Computed values

[HSE06 hybrid DFT] tetragonal Ni2PtY3 in P4/mmm: lowest zone-center optical phonon frequency (negative if imaginary) = 52.37 cm⁻¹
[DFT (PBEsol)] NaCl-type HgO: density of electronic states g(E) within roughly 0.2 eV on either side of the Fermi level = 0.391 states/eV per atom, mean Fermi velocity ⟨vF⟩ = 3.213 10⁵ m/s
[HSE06 hybrid DFT] α-quartz SiO2, vacancy on the O sublattice paired with substitutional C on the Si site (VO–CSi) (remark: C_Si–v_O(+2) may not be converged): M_tot (q = +2) = 0 μB
[r2SCAN meta-GGA] Ca3Au2Al4 in C2/m: nearest-neighbour Au–Al distance = 2.53 Å, nearest-neighbour Ca–Au distance = 3.11 Å, nearest-neighbour Ca–Al distance = 3.19 Å
[HSE06 + spin-orbit coupling] In2HgS4 thiospinel: thermopower of the undoped material at 900 K assuming DOS-proportional scattering = -684 μV K⁻¹
[r2SCAN+rVV10 shifted to the HSE06 gap] tetragonal Rb4SiSe4 in P4_2/nmc: n∞ = 1.95, high-frequency dielectric constant ε∞ = 3.80, index of refraction at 589 nm = 2.03, optical anisotropy Δn in the long-wavelength limit = 0.015, Δn(589 nm) = 0.018, Abbe number Vd = 16
[r2SCAN meta-GGA] tetragonal BiZnCa2N in P4/mmm, 300 K: upper cut-off frequency enclosing 50% of the integrated spectral thermal conductivity κ(ω) = 59 cm⁻¹, upper cut-off frequency enclosing 90% of the integrated spectral thermal conductivity κ(ω) = 192 cm⁻¹
[r2SCAN+rVV10] trigonal ThInRbBr6 in P-31c: electric field gradient Vzz at Rb = 1.78 ×10²¹ V/m², rubidium electric field gradient (EFG) asymmetry parameter = 0.00, abs(CQ) for Rb = 5.75 MHz, highest Rb NQR frequency = 2.87 MHz, electric field gradient Vzz at In = 1.58 ×10²¹ V/m², indium electric field gradient (EFG) asymmetry parameter = 0.00
[r2SCAN meta-GGA] hexagonal GaAuSc in P-62m: colour parameter L* = 79, redness (a*) = 0.00, CIE b* = 3, CIELAB chroma C* = 3
[HSE06+D3] orthorhombic NOBF4 in Pnma: V/N = 13 Å^3/atom
[r2SCAN meta-GGA] Sc6In2O in Fm-3m: bulk modulus K = 82 GPa
[r2SCAN shifted to the HSE06 gap] orthorhombic UAc2O6 in Immm: n∞ = 2.24, high-frequency dielectric constant ε∞ = 5.02, index of refraction at 589 nm = 2.34, optical anisotropy Δn in the long-wavelength limit = 0.022, Δn(589 nm) = 0.038, Abbe number Vd = 15